Computed values

At the HSE06 with spin–orbit coupling level, holes in BiGaCl4 (C2/c) shows a Seebeck coefficient S at T = 300 K and doping concentration 1e+18 cm⁻³ of 635 μV/K, a Seebeck coefficient S at T = 300 K and doping concentration 1e+19 cm⁻³ of 438 μV/K, a Seebeck coefficient S at T = 300 K and doping concentration 1e+20 cm⁻³ of 252 μV/K and a Seebeck coefficient S at T = 300 K and doping concentration 1e+21 cm⁻³ of 110 μV/K. At the r2SCAN and r2SCAN+rVV10 level, Cs2Hg3I8 (#8) shows a static k value of 9.2.